DFT results

Crystal	Space group	System	Theory	Remark	Calculated optical band gap energy [eV]	experiment
γ-CuI	F-43m	at the r2SCAN+rVV10 geometry	r2SCAN with spin-orbit coupling, by independent particles and with the shift to HSE06's gap, where absorption reaches 1 per μm	-	2.62	band gap = 2.95 eV (sphalerite, 298 K, direct)
K₄Ge(P₂S₆)₂	C2/c	at the r2SCAN+rVV10 geometry	r2SCAN+rVV10 with independent particles and HSE06's gap, where absorption reaches 1 per μm	by direct transitions alone, 0.14 eV above the indirect gap	3.30	K4Ge(P2S6)2 (monoclinic): band gap = 3.0 eV (single crystal)